MACE-MPA-0 (machine-learned potential) predicts that VTi3Si4 (Pmmm, No. 47) has a unit cell volume (8 atoms) of 112.4 Å³.
DFT (PBE) gives Hg2AsCl2 (C2/m) a unit cell volume of 1102 Å³ and a number of formula units Z of 8.
DFT (PBEsol) predicts that In5Sc3N8 (Cmm2, No. 35) has a unit cell volume (32 atoms) of 480.1 Å³ and a volume per atom of 15.00 Å³.
r2SCAN meta-GGA gives InAlSiS4 (I222) a unit cell volume (14 atoms) of 360.9 Å³ and a volume per atom of 25.78 Å³.
r2SCAN meta-GGA predicts that Ba2AgC (C2/m, No. 12) has a unit cell volume of 1546 Å³ and a number of formula units Z of 12.
DFT (PBEsol) gives Au3In5Sn3Sb (Amm2, No. 38) a unit cell volume of 612.5 Å³ and a number of atoms in the cell of 24.
r2SCAN meta-GGA gives Gd2O3 (Ia-3) a unit cell volume of 1260 Å³ and a number of atoms in the cell of 80.
PBE+D3(BJ) gives nevskite (BiSe) a unit cell volume of 348.3 Å³, a number of formula units Z of 6 and a volume per atom of 29.02 Å³.
B3LYP predicts that Ga4SbPBi2 (I-4, No. 82) has a unit cell volume of 469.9 Å³, a number of formula units Z of 2 and a volume per atom of 29.37 Å³.
MS2 predicts that zincblende VN (F-43m, No. 216) has a unit cell volume of 86.47 Å³, a number of formula units Z of 4 and a volume per atom of 10.81 Å³.
r2SCAN meta-GGA gives Sc2ZrN3 (P-3m1, No. 164) a unit cell volume (6 atoms) of 69.54 Å³ and a volume per atom of 11.59 Å³.
AM05 predicts that Ca2SiTe4 (I-42m, No. 121) has a unit cell volume of 534.3 Å³, a number of atoms in the cell of 14 and a volume per atom of 38.16 Å³.
DFT-LDA gives FeIrNi2 (Fm-3m, No. 225) (remark: doubtful: a missing or small moment may come from starting with too little spin, or none) a unit cell volume (16 atoms) of 177.4 Å³ and a volume per atom of 11.09 Å³.
r2SCAN meta-GGA gives Ge3HfO8 (C2/m, No. 12) a unit cell volume (Z = 2) of 242.2 Å³ and a volume per atom of 10.09 Å³.
DFT-LDA predicts that WMo4 (I4/m, No. 87) has a unit cell volume of 151.1 Å³ and a number of formula units Z of 2.
MACE-MPA-0 (machine-learned potential) gives Zr4TiZn (P4/mmm, No. 123) (remark: doubtful: it relaxed to a cell whose proportions differ from the given one's by over 8%) a unit cell volume (Z = 1) of 125.0 Å³.
rev-vdW-DF2 predicts that Ti2S3Se (P3m1, No. 156) has a unit cell volume of 114.9 Å³, a number of formula units Z of 1 and a volume per atom of 19.16 Å³.
r2SCAN meta-GGA gives RaPbSe2 (R-3m, No. 166) a unit cell volume (hexagonal axes, 12 atoms) of 414.9 Å³.
r2SCAN meta-GGA predicts that PbSbO2I (P21/m, No. 11) has a unit cell volume (Z = 2) of 247.3 Å³.
PET-OMat-S (machine-learned potential) predicts that MgCd2Se2Te (Cm, No. 8) has a unit cell volume of 371.3 Å³ and a number of atoms in the cell of 12.
r2SCAN meta-GGA predicts that LuCuGe (P63/mmc, No. 194) has a unit cell volume of 107.6 Å³ and a number of formula units Z of 2.
r2SCAN meta-GGA predicts that LiFe2Al (I4/mmm, No. 139) has a unit cell volume of 99.28 Å³ and a number of atoms in the cell of 8.
DFT (PBEsol) predicts that Mn2CrGa3 (P4/mmm) (remark: not the ground state) has a unit cell volume of 154.2 Å³ and a number of formula units Z of 2.
DFT (PBE) predicts that ZrFeCo (Imma, No. 74) has a unit cell volume of 169.7 Å³ and a number of formula units Z of 4.
HSE06 hybrid DFT predicts that YNi4InAl2 (C2/m, No. 12) has a unit cell volume of 247.6 Å³, a number of atoms in the cell of 16 and a volume per atom of 15.47 Å³.
PET-OMat-S (machine-learned potential) predicts that Ba3SrTa2O9 (P-3m1) has a unit cell volume (Z = 1) of 240.7 Å³ and a volume per atom of 16.05 Å³.
DFT (PBEsol) gives Au2Ti (Cmcm, No. 63) a unit cell volume (12 atoms) of 198.0 Å³.
HSE06 hybrid DFT gives CmNi2 (Fd-3m, No. 227) a unit cell volume (24 atoms) of 369.7 Å³.
r2SCAN meta-GGA predicts that cubic perovskite SrZrO3 has a unit cell volume (Z = 1) of 71.50 Å³.
r²SCAN+U predicts that Rb2MnO4 (Pnma) has a unit cell volume (Z = 4) of 513.8 Å³.
EAM (force field) predicts that TiCo2Al (P4/mmm, No. 123) (remark: doubtful: it relaxed to a cell whose proportions differ from the given one's by over 8%) has a unit cell volume (Z = 1) of 55.50 Å³.
r²SCAN+rVV10 predicts that Hf3N4 (R-3m, No. 166) has a unit cell volume (hexagonal axes, Z = 3) of 249.9 Å³.